* Mg3ZnSn2O8 (space group R-3m): AM05 volume of the conventional unit cell (hexagonal axes) 487.8 Å³, number of formula units Z 3
* Cr2 N6 Th3 (space group I4/mmm, no. 139): r²SCAN unit cell volume (22 atoms) 289.5 Å³